DFT results

With r2SCAN meta-GGA, we obtain for Li3NaSi6 [Pnma, No. 62] (at 600 K) a lattice thermal conductivity of 1.6 W/(m K), an isotopically pure lattice thermal conductivity of 1.6 W/(m K), a lattice thermal conductivity in 100 nm grains of 1.5 W/(m K), a lattice thermal diffusivity of 0.72 mm²/s, an isochoric heat capacity of 2.27 MJ/(m³ K) and a heat capacity weighted anharmonic linewidth percent of frequency of 5.8.

With r2SCAN meta-GGA, we obtain for Ca2O8Zr3 [C2/m, No. 12] (at 600 K) a lattice thermal conductivity (a) of 2.5 W/(m K), a lattice thermal conductivity (b) of 3.5 W/(m K) and a lattice thermal conductivity (c) of 3.8 W/(m K).